{"compound": "AuSb2O6", "space_group": "P21/c", "method": "HSE06", "largest absolute integrated magnetization in any Au atomic sphere [Bohr magnetons]": 0.53}
{"compound": "interface between Al3Sc(111) and SrF2(111)", "method": "r2SCAN+rVV10", "remark": "this method failed a lab check: a work of adhesion's change between two substrates", "work of interfacial separation per unit area [J/m2]": 0.49, "W_adh (upper limit 2 × metal surface energy) [J/m2]": 0.49, "wetting angle [deg]": 133}
{"compound": "CrGeOS", "space_group": "Amm2", "method": "r2SCAN+rVV10", "remark": "metallic, and in good metals electrons carry most of the heat", "K/μ": 2.77, "vl [km/s]": 3.97, "transverse speed of sound [km/s]": 1.96, "average elastic wave velocity vm [km/s]": 2.20, "T_Debye [K]": 260, "lower limit of lattice thermal conductivity [W/m-K]": 0.69}
{"compound": "BiCdO2Br", "space_group": "P21/m", "method": "r2SCAN+rVV10 shifted to the HSE06 gap", "RI (long-wavelength limit)": 2.16, "high-frequency dielectric constant": 4.68, "refractive index at 589 nm": 2.24, "static electronic birefringence": 0.083, "birefringence at 589 nm": 0.092, "V-number": 21}
{"compound": "SnSTe", "space_group": "R3m", "method": "r2SCAN", "density of states within about 0.4 eV of the Fermi energy [states/eV per atom]": 0.231}
{"compound": "ScAlCO", "space_group": "P63mc", "system": "start: r²SCAN", "method": "GW (G0W0 from r2SCAN)", "computed energy band gap [eV]": 2.58}
{"compound": "KNaReH9", "space_group": "Pnma", "method": "r2SCAN", "Na quadrupolar coupling constant CQ (absolute value) [MHz]": 0.637, "highest-frequency Na NQR line [MHz]": 0.324, "electric field gradient Vzz at Re [×10²¹ V/m²]": -3.22, "asymmetry parameter of the electric field gradient at Re": 0.39, "Re quadrupolar coupling constant CQ (absolute value) [MHz]": 151, "highest-frequency Re NQR line [MHz]": 44.0}
{"compound": "Cu2V2O7", "space_group": "P21/c", "method": "r2SCAN+U", "computed minimum vertical gap between the valence and conduction bands [eV]": 1.76}
{"compound": "Hf3Zr", "space_group": "P63/mmc", "system": "(21-30) surface", "method": "r2SCAN", "γ_surf [J/m2]": 1.97}
{"compound": "In2Te3", "space_group": "Cc", "method": "r2SCAN", "remark": "signs depend on the cell's orientation", "d33 coefficient for second-harmonic generation [pm/V]": -257, "d11 coefficient for second-harmonic generation [pm/V]": -75.4, "d31 coefficient for second-harmonic generation [pm/V]": 53.8, "d12 coefficient for second-harmonic generation [pm/V]": -27.3, "d13 coefficient for second-harmonic generation [pm/V]": -22.4, "d32 coefficient for second-harmonic generation [pm/V]": 22.2}
{"compound": "Zn2ScSn", "space_group": "P4/mmm", "method": "PBEsol", "wavenumber of the lowest-lying optical phonon at the Brillouin zone centre (negative if imaginary) [cm⁻¹]": 92.75, "phonon-induced electrical resistivity parallel to the basal plane at 300 K [μΩ cm]": 10.23, "c-axis resistivity due to electron-phonon scattering at 300 K [μΩ cm]": 11.82, "λep": 0.259, "electron mean free path (EMFP) at 300 K [nm]": 14.15}
{"compound": "amorphous Hf85Mg10La5 oxide", "method": "r2SCAN+rVV10", "remark": "a learned potential made the glass; this method failed its lab check; its conductivities tend to be low", "Allen–Feldman thermal conductivity κAF at 300 K [W/m-K]": 0.843, "300 K thermal diffusivity [mm²/s]": 0.329}